DFT results

CdMgPCl in Pmm2 was studied in PET-OMat-S (machine-learned potential), where its volume of the unit cell (4 atoms) equals 109.6 Å³.
Within MACE-MPA-0 (machine-learned potential), NiMnFe2B4 in Pm is found to have a conventional cell volume (8 atoms) of 62.77 Å³.
Within DFT-PBEsol, AlGaAg2Te4 in Fmm2 is found to have a unit cell volume of 954.8 Å³ and a number of formula units Z of 4.
Within DFT (r2SCAN), ScLaSi2O7 in C2 is found to have a unit-cell volume (Z = 2) of 280.6 Å³.
CdScAlMg in I4/mmm was studied in DFT (r2SCAN), where its unit cell volume (Z = 4) equals 322.0 Å³.
AgNiRhIr in Cmm2 was studied in PET-OMat-S (machine-learned potential), where its volume of the conventional unit cell (8 atoms) equals 116.5 Å³ and its volume per atom equals 14.57 Å³.
Ag3CrS4 in P-43m was studied in DFT-PBEsol, where its conventional cell volume equals 203.3 Å³, its number of atoms in the cell equals 8 and its volume per atom equals 25.41 Å³.
Within SevenNet-l3i5 (machine-learned potential), ZrTl2F6 in P-3m1 is found to have a unit cell volume (9 atoms) of 173.4 Å³.
Al3InN4 in Amm2 was studied in MACE-MPA-0 (machine-learned potential), where its unit-cell volume equals 189.5 Å³, its number of formula units Z equals 2 and its volume per atom equals 11.84 Å³.
Within r²SCAN+U, MnTi3Sn2P6O24 in R3 is found to have a unit cell volume (hexagonal axes, 108 atoms) of 1420 Å³.
Within DFT (r2SCAN), V2Sc2C3 in C2/m is found to have a conventional cell volume (Z = 2) of 171.8 Å³.
SnGe2O6 in C2/c was studied in hybrid DFT (HSE06), where its volume of the conventional unit cell (Z = 4) equals 482.8 Å³.